Simulation summary

| compound | symmetry | theory | conventional cell volume (22 atoms) [Å³] |
|---|---|---|---|
| Ba₂Mg₆SiGe₂ | No. 38 | LAK | 583.4 |